Simulation summary

- OSrTi (space group P2/c, #13): PET-OMat, harmonic, on a structure that the potential relaxed and DFT didn't lowest optical phonon at Γ (negative if imaginary) by a learned potential -6 cm⁻¹, highest phonon at Γ without the LO shift by a learned potential 466 cm⁻¹, lowest phonon among the waves that double the cell (negative if imaginary) by a learned potential -9 cm⁻¹, top of the phonon spectrum by a learned potential 466 cm⁻¹